Computed values

r2SCANh gives Sr$_2$BaO$_3$ in P-3m1, no. 164 a total (electronic + ionic) dielectric constant of 23.0.